Calculated properties

tetragonal MgBeSn$_{2}$P$_{4}$ (I$\bar{4}$) was studied in r2SCAN (remark: signs depend on the cell's orientation), where its r63 (ionic) equals 0.29 pm/V, its r41 (ionic) equals 0.59 pm/V, its r13 (ionic) equals 0.05 pm/V and its r51 (ionic) equals 0.05 pm/V.